With LDA, we obtain for γ′-Co3Ta a unit cell volume (4 atoms) of 45.17 Å³.
With r²SCAN, we obtain for rhombohedral Hg3CdBeS5 [R3m] a unit cell volume (hexagonal axes) of 703.6 Å³ and a number of atoms in the cell of 30.
Calculations on monoclinic AgPd2Mg [C2/m] with GGA-PBEsol yield a unit cell volume of 123.8 Å³ and a number of formula units Z of 2.
With r²SCAN, we obtain for monoclinic Mg4SrBa3F16 [Cm] a unit cell volume of 681.6 Å³ and a number of formula units Z of 2.
Calculations on alpha-quartz SiO2 [P3221] with PBE+D3 yield a unit cell volume of 113.2 Å³ and a number of formula units Z of 3.
Calculations on trigonal CeLi2F6 [P-31m] with r²SCAN yield a unit cell volume of 107.2 Å³ and a number of formula units Z of 1.
With PBE+D3, we obtain for monoclinic S5Cl6O4 [C2] a unit cell volume (Z = 2) of 689.4 Å³ and a volume per atom of 22.98 Å³.
With vdW-DF-cx, we obtain for hcp Ga [P63/mmc] a unit cell volume of 37.83 Å³, a number of atoms in the cell of 2 and a volume per atom of 18.92 Å³.
With r²SCAN, we obtain for trigonal Ga2LaSiGe [P3m1] a unit cell volume of 111.5 Å³ and a number of formula units Z of 1.
With HSEsol, we obtain for tetragonal Cu3Hg5 [P4/mmm] (remark: doubtful: it relaxed to a cell whose proportions differ from the given one's by over 8%) a unit cell volume of 137.9 Å³, a number of formula units Z of 1 and a volume per atom of 17.23 Å³.
Calculations on theta-Al2Cu [I4/mcm] with PET-OMAD-S (machine-learned potential) yield a unit cell volume of 173.5 Å³ and a number of atoms in the cell of 12.
Calculations on tetragonal ordered InP0.5As0.5 [P4/mmm] with r2SCAN+D3(BJ) yield a unit cell volume of 85.79 Å³ and a number of atoms in the cell of 4.
With r²SCAN, we obtain for tetragonal TaTiC2 [P4/mmm] a unit cell volume of 42.61 Å³ and a number of formula units Z of 1.
Calculations on orthorhombic Al8Pt2RhIr5 [Fmmm] with r²SCAN yield a unit cell volume (Z = 4) of 874.6 Å³.
Calculations on B1 indium nitride with MACE-MPA-0 (machine-learned potential) yield a unit cell volume (Z = 4) of 103.4 Å³.
Calculations on trigonal Be3Cd3Se5Te [P3m1] with PET-MAD-S 1.6 (machine-learned potential) yield a unit cell volume (12 atoms) of 284.8 Å³.